Computed values

When Pt2KS3 in #166 is calculated with r2SCAN meta-GGA, the volume of the conventional unit cell (hexagonal axes, Z = 6) is 835.1 Å³.

When zinc-blende CdTe in #216 is calculated with DFT (PBEsol), the conventional cell volume (Z = 4) is 274.0 Å³ and the volume per atom is 34.25 Å³.

We ran OFR2 on Ir2CaC2 in #70 and found that its unit cell volume (40 atoms) is 560.5 Å³.

When In2La in #74 is calculated with MACE-MPA-0 (machine-learned potential), the cell volume V (12 atoms) is 343.4 Å³.

We ran DFT (PBEsol) on RhHfGe in #189 and found that its unit cell volume is 144.3 Å³ and its number of atoms in the cell is 9.

We ran DFT (PBEsol) on beta-HgS and found that its conventional cell volume is 204.2 Å³ and its number of formula units Z is 4.

When Ni3Li2AsO8 in #148 is calculated with r²SCAN+U, the unit-cell volume (hexagonal axes) is 401.5 Å³ and the number of atoms in the cell is 42.

When Na2TaNbO6 in P4/m is calculated with DFT (PBEsol), the cell volume is 119.0 Å³, the number of formula units Z is 1 and the volume per atom is 11.90 Å³.

When CsLi2Cl3 in Immm is calculated with r2SCAN meta-GGA, the unit cell volume (12 atoms) is 291.8 Å³.

When Al3Cr4Ta2C3 in #15 is calculated with r2SCAN meta-GGA, the volume of the conventional unit cell (Z = 4) is 572.2 Å³ and the volume per atom is 11.92 Å³.

When PbPt5P in #123 is calculated with PET-OMat-S (machine-learned potential), the unit cell volume is 117.7 Å³, the number of formula units Z is 1 and the volume per atom is 16.81 Å³.

We ran r2SCAN meta-GGA on LuLaO3 in #187 and found that its unit cell volume (Z = 1) is 99.91 Å³.

When VTaO5 in #107 is calculated with MACE-MPA-0 (machine-learned potential), the volume of the conventional unit cell (Z = 2) is 246.0 Å³ and the volume per atom is 17.57 Å³.

When V4Al in Fmmm is calculated with r2SCAN meta-GGA, the unit-cell volume is 272.8 Å³ and the number of formula units Z is 4.

When NbO5As in #85 is calculated with r²SCAN+D4, the volume of the unit cell (14 atoms) is 173.5 Å³.

When Cs2Rb2Fe3O5 in P-1 is calculated with PBE+U, the unit cell volume (24 atoms) is 533.3 Å³ and the volume per atom is 22.22 Å³.

When AgBaGe3 in #42 is calculated with PET-MAD-S 1.6 (machine-learned potential), the volume of the conventional unit cell (20 atoms) is 461.1 Å³.

When Ce2La2O7 in #227 is calculated with r²SCAN+rVV10, the cell volume is 1388 Å³ and the number of atoms in the cell is 88.

When Ti3ZrC4 in #139 is calculated with GAM, the cell volume is 172.9 Å³, the number of formula units Z is 2 and the volume per atom is 10.81 Å³.

When SnRhTi in #194 is calculated with r²SCAN+D3(BJ), the unit-cell volume (6 atoms) is 98.81 Å³ and the volume per atom is 16.47 Å³.

We ran DFT (PBEsol) on SnTe in #216 and found that its volume of the unit cell is 355.9 Å³, its number of atoms in the cell is 8 and its volume per atom is 44.49 Å³.

We ran DFT (PBE) on rock-salt LiCl in Fm-3m and found that its volume of the unit cell (8 atoms) is 136.1 Å³.

When Pb3Pd8Si in #187 is calculated with r2SCAN meta-GGA, the unit cell volume is 207.9 Å³, the number of atoms in the cell is 12 and the volume per atom is 17.32 Å³.

When Ca4SiGe in #123 is calculated with SevenNet-0+D3(BJ) (machine-learned potential), the unit-cell volume is 177.1 Å³ and the number of formula units Z is 1.

We ran DFT (PBE) on CuGe3Te4 in #65 and found that its conventional cell volume is 402.5 Å³ and its number of atoms in the cell is 16.

When VW2MoSe5Te3 in #6 is calculated with r²SCAN+D3(BJ), the unit cell volume is 268.3 Å³ and the number of atoms in the cell is 12.

We ran r2SCAN meta-GGA on TiGa2MgO6 in #148 and found that its volume of the unit cell (hexagonal axes) is 2386 Å³ and its number of formula units Z is 24.

We ran r2SCAN meta-GGA on Ta7RhGd8O32 in #1 and found that its volume of the unit cell (Z = 1) is 613.0 Å³ and its volume per atom is 12.77 Å³.

When TiHfS4 in #15 is calculated with PBE+D3(BJ), the unit cell volume is 475.8 Å³, the number of atoms in the cell is 24 and the volume per atom is 19.83 Å³.

When TiZr2Sc4O12 in #148 is calculated with rigid-ion Morse (force field), the conventional cell volume (hexagonal axes) is 665.9 Å³ and the number of atoms in the cell is 57.

When MgBi2Se4 in #119 is calculated with r²SCAN+rVV10, the volume of the conventional unit cell (Z = 2) is 375.5 Å³.

We ran DFT (PBEsol) on Zn2CdMgO4 in #121 and found that its unit cell volume is 203.9 Å³, its number of formula units Z is 2 and its volume per atom is 12.74 Å³.